## GaGeBi2 (Pm)
r²SCAN+rVV10 results
total magnetic moment: 0.00 μB/formula unit

## Fe5AlGeSi3 (R3m)
DFT-r2SCAN results
net moment: 0.00 μB/formula unit